DFT results

tetragonal Rh2PdGa2 [#127] by r²SCAN -> ε″ (interband, 3 eV) 7.5, ε″ (interband, 5 eV) 6.2
orthorhombic Ta2VB4 [#71] by r²SCAN -> ε″ (interband, 3 eV) 15, ε″ (interband, 5 eV) 10
rhombohedral MgHfZr2 [#160] by r²SCAN -> ε″ (interband, 0.5 eV) 86, ε″ (interband, 0.75 eV) 52, ε″ (interband, 1 eV) 45, ε″ (interband, 1.25 eV) 35, ε″ (interband, 1.5 eV) 26, ε″ (interband, 2 eV) 20
ScPdZnIn [F-43m] by r²SCAN -> ε″ (interband, 3 eV) 11, ε″ (interband, 5 eV) 10